First-principles data

Compound & Symmetry & Method & HSE06 Fermi surface complexity factor for electrons & m$_e$* (HSE06, lightest direction) [mₑ] & m$_e$* (HSE06, heaviest direction) [mₑ] & Minimum vertical separation between the two lowest conduction bands near the CBM (HSE06) [eV] & Assured Fermi surface complexity factor for electrons from HSE06 & Assured HSE06 electron DOS effective mass [mₑ] \\
\hline
tetragonal AgCd$_2$AlS$_4$ & I$\bar{4}$2m, no. 121 & HSE & 1 & 0.22 & 0.22 & 1.67 & 1 & 0.21 \\